Simulation summary

BaMgAg intermetallic (P-62m) / r²SCAN / electrons per atom (filled shells, Ba 5p) 6.0 / band centre from the Fermi level (filled shells, Ba 5p) -14.13 eV / electrons per atom (filled shells, Ag 4d) 9.9 / band centre from the Fermi level (filled shells, Ag 4d) -5.01 eV
BaCr(PO₄)₂ (C2/m) / r2SCAN+U / magnetisation 0.15 T